## BaYMn2O5 [P4/nmm]
r²SCAN+U results
constant-volume heat capacity (Cv, 50 K): 33.3 J/(mol K)
constant-volume heat capacity (Cv, 100 K): 88.2 J/(mol K)
constant-volume heat capacity (Cv, 200 K): 157.5 J/(mol K)
constant-volume heat capacity (Cv, 298 K): 188.1 J/(mol K)
constant-volume heat capacity (Cv, 600 K): 214.2 J/(mol K)
constant-volume heat capacity (Cv, 1000 K): 220.5 J/(mol K)

## Li3GdSb2 [P-3m1]
r²SCAN results
constant-volume heat capacity (Cv, 50 K): 45.0 J/(mol K)
constant-volume heat capacity (Cv, 100 K): 85.2 J/(mol K)
constant-volume heat capacity (Cv, 200 K): 122.4 J/(mol K)
constant-volume heat capacity (Cv, 298 K): 135.6 J/(mol K)
constant-volume heat capacity (Cv, 600 K): 145.8 J/(mol K)
constant-volume heat capacity (Cv, 1000 K): 148.2 J/(mol K)

## PtIn [C2/m]
r²SCAN results
constant-volume heat capacity (Cv, 50 K): 24.8 J/(mol K)
constant-volume heat capacity (Cv, 100 K): 40.0 J/(mol K)
constant-volume heat capacity (Cv, 200 K): 47.0 J/(mol K)
constant-volume heat capacity (Cv, 298 K): 48.6 J/(mol K)
constant-volume heat capacity (Cv, 600 K): 49.6 J/(mol K)
constant-volume heat capacity (Cv, 1000 K): 49.8 J/(mol K)

## Na4OBr2 [I4/mmm]
r²SCAN results
constant-volume heat capacity (Cv, 50 K): 66.5 J/(mol K)
constant-volume heat capacity (Cv, 100 K): 114.1 J/(mol K)
constant-volume heat capacity (Cv, 200 K): 150.5 J/(mol K)
constant-volume heat capacity (Cv, 298 K): 162.4 J/(mol K)
constant-volume heat capacity (Cv, 600 K): 171.5 J/(mol K)
constant-volume heat capacity (Cv, 1000 K): 173.6 J/(mol K)

## Y2OS2 [P21/c]
r²SCAN results
constant-volume heat capacity (Cv, 50 K): 20.5 J/(mol K)
constant-volume heat capacity (Cv, 100 K): 58.0 J/(mol K)
constant-volume heat capacity (Cv, 200 K): 96.0 J/(mol K)
constant-volume heat capacity (Cv, 298 K): 110.0 J/(mol K)
constant-volume heat capacity (Cv, 600 K): 120.5 J/(mol K)
constant-volume heat capacity (Cv, 1000 K): 123.0 J/(mol K)

## MnCr(PO4)2 [P21/m]
r²SCAN+U results
constant-volume heat capacity (Cv, 50 K): 17 J/(mol K)
constant-volume heat capacity (Cv, 100 K): 64 J/(mol K)
constant-volume heat capacity (Cv, 200 K): 143 J/(mol K)
constant-volume heat capacity (Cv, 298 K): 191 J/(mol K)
constant-volume heat capacity (Cv, 600 K): 258 J/(mol K)
constant-volume heat capacity (Cv, 1000 K): 282 J/(mol K)

## RbKTl2O2 [Cm]
r²SCAN results
constant-volume heat capacity (Cv, 50 K): 64.2 J/(mol K)
constant-volume heat capacity (Cv, 100 K): 102.0 J/(mol K)
constant-volume heat capacity (Cv, 200 K): 131.4 J/(mol K)
constant-volume heat capacity (Cv, 298 K): 140.4 J/(mol K)
constant-volume heat capacity (Cv, 600 K): 147.0 J/(mol K)
constant-volume heat capacity (Cv, 1000 K): 148.8 J/(mol K)

## AgCuCdGeSe4 [I-4]
r²SCAN+rVV10 results
constant-volume heat capacity (Cv, 50 K): 81.6 J/(mol K)
constant-volume heat capacity (Cv, 100 K): 141.6 J/(mol K)
constant-volume heat capacity (Cv, 200 K): 180.8 J/(mol K)
constant-volume heat capacity (Cv, 298 K): 190.4 J/(mol K)
constant-volume heat capacity (Cv, 600 K): 197.6 J/(mol K)
constant-volume heat capacity (Cv, 1000 K): 198.4 J/(mol K)